Simulation summary

Ba$_{5}$Zn$_{2}$Sn (I4/mcm) / r2SCAN / total spin moment 0.73 μB/formula unit
CuCdSn$_{2}$O$_{6}$ (R3) / r2SCAN+rVV10 (remark: another spin order may be lower) / total spin moment 1.0 μB/formula unit
BaCu(SeO$_{3}$)$_{2}$ (C2/c) / r2SCAN (remark: the magnetic order is undecided) / total spin moment 0.00 μB/formula unit
CeLa3Na4Se8 (R-3m) / r2SCAN+rVV10 / total spin moment 1.00 μB/formula unit
LaCr2Cu4 (I4/mcm) / PBE / total spin moment 0.00 μB/formula unit
SiF$_{3}$ (C2/m) / rev-vdW-DF2 / total spin moment 0.00 μB/formula unit
Ca$_{16}$Sn$_{15}$SbO$_{48}$ (P-1) / r2SCANh / total spin moment 0.00 μB/formula unit
NbOCl3 (C2/c) / r2SCAN+rVV10 / total spin moment 0.00 μB/formula unit
Ta$_{2}$V$_{3}$Ga (Amm2) / r2SCAN / total spin moment 0.00 μB/formula unit
V$_{5}$Mn$_{2}$Zn$_{3}$ (P4/mmm) / r2SCAN / total spin moment 0.05 μB/formula unit
K4CuO2I (Ama2) / r2SCAN / total spin moment 0.00 μB/formula unit
Fe$_{2}$O(PO$_{4}$) (P4$_{1}$22) / r2SCAN+U / total spin moment 0.00 μB/formula unit
Ru$_{3}$O$_{4}$ (P2/m) / r2SCAN / total spin moment 0.06 μB/formula unit
Li$_{3}$Mo$_{2}$N$_{4}$ (Pmc2$_{1}$) / r2SCAN / total spin moment 0.00 μB/formula unit
Fe2MoO6 (C2/c) / r2SCAN+U / total spin moment 0.00 μB/formula unit
Mg$_{2}$ScAsSe$_{2}$ (P3m1) / r2SCAN+rVV10 / total spin moment 0.00 μB/formula unit